DFT results

Crystal; Symmetry; System; Theory; Result
LaAgIn; P-62m, no. 189; -; DFT-r2SCAN; incompressibility 64 GPa
MgZn2TeO6; C2/c, no. 15; at 300 K; DFT-r2SCAN; "wavenumber below which modes carry 50% of the heat in a polycrystal with 100 nm grains 73 cm-1; wavenumber below which modes carry 90% of the heat in a polycrystal with 100 nm grains 195 cm-1"
Ba2V4Te3O18; C2/c; -; DFT-r2SCAN; "vibrational frequency with the highest IR intensity 607 cm-1; IIR of the strongest band 3148 km/mol; total infrared absorption intensity 24609 km/mol; highest polar LO phonon frequency 972 cm-1"
silver(III) oxide (Ag2O3); Fdd2, no. 43; -; DFT-r2SCAN; "thermal expansion contribution to the band gap temperature coefficient at room temperature -0.03 meV/K; implicit (lattice dilation) part of the zero-point bandgap correction -13 meV; thermal expansion contribution to the band gap renormalization at room temperature (including zero-point expansion) -17 meV"
Ag2HgGeS4 (101); I-42m, no. 121; outermost layer a half-occupied layer of Hg, subsurface S, from the bulk band edges; DFT-HSE06; surface electron affinity χ 4.87 eV
Co4Al3Si; P4/mmm, no. 123; -; DFT-r2SCAN; cell volume per atom 11.1 A^3/atom
Sr4Cu; I4/m, no. 87; -; DFT-r2SCAN; "ρλ 28.2 ×10⁻¹⁶ Ω m²; lowest free-carrier plasma energy 2.72 eV; maximum plasma frequency 2.95 eV; ρλ product along the best axis 25.2 ×10⁻¹⁶ Ω m²; product of resistivity and electron mean free path along the least favourable axis 30.0 ×10⁻¹⁶ Ω m²"
Ba4Bi2S; I4/mmm, no. 139; -; r2SCAN+rVV10; "second-order elastic constant C11 73.1 GPa; second-order elastic constant C12 3.9 GPa; second-order elastic constant C13 12.6 GPa; second-order elastic constant C33 65.9 GPa; second-order elastic constant C44 8.4 GPa; second-order elastic constant C66 9.1 GPa"
Nb2ZnIn; P4/mmm, no. 123; -; DFT-r2SCAN; cell volume per atom 17.7 A^3/atom
Pm-3m YbHg(111) on Fm-3m Au(111); -; -; r2SCAN+rVV10; "work of separation 2.43 J/m2; shortest distance across the interface 2.83 Å; contact potential across the interface -2.62 eV"
Ba5TaN4F2; Amm2; -; DFT-r2SCAN; "K/μ 2.66; longitudinal sound velocity 3.85 km s⁻¹; transverse wave speed cT 1.93 km s⁻¹; average acoustic velocity 2.16 km s⁻¹; Debye characteristic temperature 230 K; minimum lattice contribution to the thermal conductivity 0.55 W/(m·K)"
Sn6SiC; P3m1, no. 156; +0.75% biaxial strain in the (0001) plane; DFT-r2SCAN; min. optical phonon freq. at Γ (imag. as negative) 29.16 cm-1
gallium nitride (GaN); -; Cd_Ga–Ca_Ga pair; DFT-r2SCAN; "binding energy Eb (Ca_Ga^0 + Cd_Ga^0 → (Ca_Ga-Cd_Ga)^0, positive if bound) 0.19 eV; binding energy Eb (Ca_Ga^0 + Cd_Ga^-1 → (Ca_Ga-Cd_Ga)^-1, positive if bound) 0.26 eV; binding energy Eb (Ca_Ga^-1 + Cd_Ga^-1 → (Ca_Ga-Cd_Ga)^-2, positive if bound) -0.49 eV"
RhPd5; P4/mmm, no. 123; -; DFT-r2SCAN; average spin moment per Rh atom including induced moments 1.29 μB
CdAuO2; P-1; -; DFT-r2SCAN; "cadmium 4d occupation number per atom 9.9; barycentre of the filled part of the Cd 4d band referenced to the valence band edge Ev -7.13 eV; gold 5d occupation number per atom 9.1; barycentre of the filled part of the Au 5d band referenced to the valence band edge Ev -3.29 eV; oxygen 2p occupation number per atom 5.1; barycentre of the filled part of the O 2p band referenced to the valence band edge Ev -3.20 eV"
CrB2P4; P63/mmc, no. 194; -; DFT-HSE06; "theoretical min. direct gap 0.96 eV; ρ 3.62 g cm⁻³; E_compound − E_competing phases 176 meV/atom"
CSi3; P-6m2, no. 187; +0.75% biaxial strain in the (0001) plane; DFT-PBEsol; min. optical phonon freq. at Γ (imag. as negative) 70.67 cm-1
Sc3Fe7B2; R-3m, no. 166; -; DFT-r2SCAN; "second-order elastic constant C11 262 GPa; second-order elastic constant C12 86.6 GPa; second-order elastic constant C13 84.2 GPa; second-order elastic constant C33 281 GPa; second-order elastic constant C44 87.9 GPa; second-order elastic constant C14 8.2 GPa"
TiTaW2; F-43m, no. 216; -; DFT-r2SCAN; "spectral position of the reflectivity minimum 710 nm; reflectivity at the bottom of the spectral dip 48 %"
Y3AgZn8; R3m; -; DFT-r2SCAN; "yttrium 4d occupation number per atom 2.8; EF-referenced center of mass of the occupied Y 4d partial DOS -2.05 eV; silver 4d occupation number per atom 9.8; EF-referenced center of mass of the occupied Ag 4d partial DOS -5.07 eV; zinc 3d occupation number per atom 10; EF-referenced center of mass of the occupied Zn 3d partial DOS -7.53 eV"
MgMn(OH)2Cl2; P3m1, no. 156; -; DFT-HSE06; theoretical min. direct gap 4.79 eV
Ti5Ni3; I4/mcm, no. 140; -; DFT-r2SCAN; "average atomic basin volume of titanium from Bader analysis 11.5 Å³; average atomic basin volume of nickel from Bader analysis 19.0 Å³"
MgZrH4; P4/mmm; -; phonons alone in r2SCAN, at 300 K; "electron mean free path λ at room temperature (r2SCAN, with any SOC correction) 8.0 nm; resistivity due to phonon scattering at room temperature, calculated with the r2SCAN functional and any correction for spin-orbit interaction 24.70 micro-ohm cm"
Pb4SnSe5; R-3m, no. 166; at 3 GPa; SG4; cell volume per atom 26.4 A^3/atom